K<sub>2</sub>Cd<sub>2</sub>Te<sub>2</sub>Se (space group C2/m, no. 12) | r²SCAN+rVV10 | unit cell volume: 475.2 Å³ | number of atoms in the cell: 14
ScBi<sub>2</sub>FeO<sub>6</sub> (space group R-3, no. 148) | vdW-DF-C09 | unit cell volume (hexagonal axes): 385.5 Å³ | number of formula units Z: 3
Sb<sub>3</sub>S<sub>4</sub> (space group Pnma, no. 62) | r²SCAN+rVV10 | unit cell volume (Z = 8): 1438 Å³ | volume per atom: 25.67 Å³
In<sub>2</sub>O<sub>3</sub> (indium oxide) (space group C2/m, no. 12) | DFT (PBEsol) | unit cell volume (20 atoms): 264.6 Å³
MgHgSeTe (space group P3m1, no. 156) | DFT (PBEsol) | unit cell volume: 368.6 Å³ | number of formula units Z: 3
In<sub>2</sub>PBr (space group Pmn2<sub>1</sub>, no. 31) | PET-OMat-S+D3(BJ) (machine-learned potential) | unit cell volume: 231.4 Å³ | number of formula units Z: 2
Ta3Hf2C5 (space group C2/m) | revTPSS | unit cell volume (Z = 2): 229.8 Å³ | volume per atom: 11.49 Å³
RbCuCl<sub>2</sub>F (space group I4/mcm, no. 140) | r2SCAN meta-GGA | unit cell volume (Z = 4): 433.8 Å³